## ZrTiNbAu (space group P4mm)
PBEsol+DMFT results
electronic specific heat coefficient: 10.572 mJ/(mol K²)

## YThOsGa (space group No. 38)
r2SCAN results
ΔE_hull: 2 meV per atom
E_coh: 5.80 eV/atom
Fermi-level density of states: 0.72 per eV per atom
γ_band: 6.76 mJ/(mol K²)
crystallographic density Dx: 10.31 g cm⁻³
heat of formation with spin-orbit effects included: -0.545 eV/atom

## Mn5Pd6Zn (space group No. 71)
r2SCAN results
ΔE_hull: 5 meV per atom
E_coh: 4.07 eV/atom
Fermi-level density of states: 0.13 per eV per atom
γ_band: 3.6 mJ/(mol K²)
crystallographic density Dx: 9.28 g cm⁻³

## Y4RhGa3 (space group No. 25)
r2SCAN results
ΔE_hull: 39 meV per atom
E_coh: 4.56 eV/atom
Fermi-level density of states: 0.87 per eV per atom
γ_band: 16.32 mJ/(mol K²)
crystallographic density Dx: 5.97 g cm⁻³

## Y2ScMgN (space group P4/mmm)
r2SCAN results
ΔE_hull: 61 meV per atom
E_coh: 4.61 eV/atom
Fermi-level density of states: 0.58 per eV per atom
γ_band: 6.80 mJ/(mol K²)
crystallographic density Dx: 4.02 g cm⁻³

## Hf4Ir4Co4ZnIn3 (space group No. 215)
PBEsol+DMFT results
electronic specific heat coefficient: 75.49 mJ/(mol K²)

## Ce2AcPt4 (space group Immm)
r2SCAN results
ΔE_hull: 0.0 meV per atom
E_coh: 6.09 eV/atom
Fermi-level density of states: 1.35 per eV per atom
γ_band: 22.26 mJ/(mol K²)
crystallographic density Dx: 12.66 g cm⁻³
heat of formation with spin-orbit effects included: -1.163 eV/atom

## Hf4BCS2 (space group No. 10)
r2SCAN results
ΔE_hull: 58 meV per atom
E_coh: 7.00 eV/atom
Fermi-level density of states: 0.28 per eV per atom
γ_band: 5.36 mJ/(mol K²)
crystallographic density Dx: 10.76 g cm⁻³
heat of formation with spin-orbit effects included: -1.352 eV/atom